Pt7AlGe2 (I4/mmm)
functional: r2SCAN
electronic DOS in a window of about ±0.2 eV centered on the Fermi energy: 0.414 states/eV per atom

orthorhombic InLaSrO₄ (Pca2₁)
functional: r2SCAN
calculated bandgap energy: 3.5 eV